compound & space group & method & result \\
\hline
ScCu₂InO₄ & P3̄m1, no. 164 & LDA+U & conventional cell volume 102.4 Å³; number of formula units Z 1 \\
ZnCdSn₂O₆ & R3, no. 146 & MACE-MPA-0 (machine-learned potential) & unit cell volume (hexagonal axes) 369.3 Å³; number of formula units Z 3; volume per atom 12.31 Å³ \\
HfPtPdCu & I4̄m2, no. 119 & PET-MAD-S 1.6 (machine-learned potential) & unit cell volume (Z = 2) 122.0 Å³ \\
TlYO₂ & P6₃/mmc, no. 194 & DFT (PBE) & unit cell volume 138.0 Å³; number of formula units Z 2; volume per atom 17.25 Å³ \\